Simulation summary

At the HSE06 level, KCaSb (P4/nmm) shows a calculated band-gap energy of 2.20 eV.
At the HSE06 level, Zn(IO₃)(OH) (Cc) shows a calculated band-gap energy of 4.97 eV.
According to PBEsol, antifluorite sodium monosulfide (Fm3̄m) (under 4 GPa) has a calculated band-gap energy of 2.80 eV.
According to GW (G₀W₀@PBE), B1 common salt (-1.5% (001) biaxial strain) has a calculated band-gap energy of 8.16 eV. Experiment gives unstrained NaCl (Fm-3m) a band gap of 9.0 eV (approximate, optical absorption).
At the r2SCAN level, NaAu₅ (P6/mmm) shows a calculated band-gap energy of 0.00 eV.
According to HSE06, In₂GeSiO₆ (P312) has a calculated band-gap energy of 3.87 eV.
According to r²SCAN+rVV10, K₂TiNiAs₂ (P4̄m2) has a calculated band-gap energy of 0.08 eV.
At the G0W0 with spin-orbit coupling level, K₂PbGeH₆ (Pm) shows a calculated band-gap energy of 3.95 eV.